Computed values

Crystal, Symmetry, Case, Method, Chemical isomer shift of Ir relative to iridium metal [mm/s]
Ga₃IrNb₂, P6₃/mmc, Mössbauer signal from 193Ir nuclei, r2SCAN, 0.02
GaIr, C2/m, Mössbauer signal from 193Ir nuclei, r2SCAN, -1.05